First-principles data

We ran r2SCAN+rVV10 on monoclinic KPu2SnBr8 (P2/m) and found that its formation energy is -1.62 eV/atom.